{"compound": "SrSnGeO5", "space_group": "C2/c", "method": "r2SCAN", "remark": "elastically unstable", "elastic stiffness constant C44 [GPa]": 15.4, "elastic stiffness constant C55 [GPa]": 73.9, "elastic stiffness constant C66 [GPa]": 45.3, "elastic stiffness constant C15 [GPa]": 41.6, "elastic stiffness constant C25 [GPa]": 4.9, "elastic stiffness constant C35 [GPa]": -17.1}
{"compound": "ZnAl2Se4(100) surface", "space_group": "Fd-3m", "system": "a half-occupied layer of Zn termination above 2 Se, from the bulk band edges", "method": "HSE06", "VBM depth below vacuum [eV]": 6.44}
{"compound": "Mg3(AsO4)2", "space_group": "P21/c", "method": "r2SCAN", "arsenic electric field gradient (Vzz) [×10²¹ V/m²]": -3.45, "(Vxx − Vyy)/Vzz at the As site": 0.76, "absolute value of the nuclear quadrupole coupling constant of arsenic [MHz]": 25.9, "highest As NQR frequency [MHz]": 14.2}
{"compound": "Hf3MoMn8", "space_group": "P1", "method": "r2SCAN", "N(EF) [per eV per atom]": 0.74}
{"compound": "ScAgSn", "space_group": "P-6m2", "system": "(11-20) surface, 11.7 Å film", "method": "vdW-DF", "remark": "doubtful: it includes the strain energy of another functional's geometry", "surface energy per unit area [J/m2]": 0.90}
{"compound": "BaRhSb2", "space_group": "Cmcm", "method": "r²SCAN+rVV10", "G [GPa]": 32, "Young's modulus [GPa]": 82}
{"compound": "Au5InSb", "space_group": "P4/mmm", "method": "r2SCAN", "average imaginary part of the interband relative permittivity (800–2500 nm)": 62}
{"compound": "Ac2OH4", "space_group": "R-3m", "method": "DSH", "calculated minimum vertical band gap [eV]": 4.544}
{"compound": "SnTe3", "space_group": "P4/mmm", "method": "r²SCAN+rVV10", "G [GPa]": 13.2, "Young's modulus [GPa]": 36.4, "transverse contraction ratio": 0.38, "volumetric mass density [g/cc]": 6.55, "bulk modulus under hydrostatic loading [GPa]": 50.3, "universal elastic anisotropy (AU)": 16}
{"compound": "Ca6Si2O", "space_group": "P21/c", "system": "interstitial H", "method": "the study of a defect in DD-RSH-CAM (with r²SCAN's lattice and size correction)", "ΔE_form(H_i, q = +1, EF = E_VBM) from DD-RSH-CAM with a H2(g) reservoir [eV]": -0.53}
{"compound": "BaZnSi", "space_group": "P63/mmc", "method": "HSE06 + spin-orbit coupling", "intrinsic Seebeck coefficient along the a axis at 300 K [uV/K]": 5, "intrinsic Seebeck coefficient along the a axis at 600 K [uV/K]": 7, "intrinsic Seebeck coefficient along the a axis at 900 K [uV/K]": 10, "intrinsic Seebeck coefficient along the c axis at 300 K [uV/K]": -27, "intrinsic Seebeck coefficient along the c axis at 600 K [uV/K]": -51, "intrinsic Seebeck coefficient along the c axis at 900 K [uV/K]": -71}
{"compound": "BaYAgTe3", "space_group": "Cmcm", "system": "Mg on Y's site, in the growth that favours it most", "method": "r²SCAN+rVV10 with HSE06 band edges", "defect formation energy with EF halfway between the VBM and CBM [eV]": 0.12}
{"compound": "tetragonal GeO2", "system": "defect pair of Si incorporated on the Ge sublattice and N incorporated on the O sublattice", "method": "PBE0", "remark": "N_O–Si_Ge(+4) has rearranged away from the named sites; the host may rearrange around N_O(+4)", "pair binding energy for (N_O-Si_Ge)[4+] from N_O[4+] + Si_Ge[0] (energy released on pairing) [eV]": 1.70}
{"compound": "La2FeGeO6", "space_group": "P-1", "system": "at 300 K", "method": "r²SCAN+U", "lattice thermal conductivity along the a axis within a single 100 nm grain [W m⁻¹ K⁻¹]": 2.3, "κL along b in a single 100 nm grain [W m⁻¹ K⁻¹]": 2.2, "κL ∥ c (within one 100 nm grain) [W m⁻¹ K⁻¹]": 2.0}
{"compound": "Tl2UCl5F", "space_group": "Cm", "method": "r²SCAN+rVV10 shifted to the HSE06 gap", "photon energy at which the direct absorption coefficient reaches 1 μm⁻¹ [eV]": 3.44, "calculated excess of the optical onset over the energy gap [eV]": 0.07, "photon energy at which the direct absorption coefficient reaches 10 μm⁻¹ [eV]": 5.92, "coefficient of direct absorption for 589 nm light [per μm]": 0.00, "ideal solar conversion efficiency of a 0.5 micron thick PV cell without phonon-assisted absorption [%]": 0.7}
{"compound": "Sb2SeS2", "space_group": "C2/m", "system": "valence-band holes", "method": "r²SCAN + spin-orbit coupling", "remark": "The undoped crystal's own electrons and holes change the coefficient by 10 μV/K or more up to 10¹⁸ per cm³ at 900 K, and the second set's often at heavier doping and lower temperature too. Those values hang on the gap, and on giving electrons and holes the same relaxation time. r2SCAN usually makes a gap too narrow. HSE06 gives these bands a gap of 1.36 eV", "Seebeck coefficient at 900 K and a carrier concentration of 1e+18 cm⁻³ [uV/K]": 562, "Seebeck coefficient at 900 K and a carrier concentration of 1e+19 cm⁻³ [uV/K]": 510, "Seebeck coefficient at 900 K and a carrier concentration of 1e+20 cm⁻³ [uV/K]": 318, "Seebeck coefficient at 900 K and a carrier concentration of 1e+21 cm⁻³ [uV/K]": 144}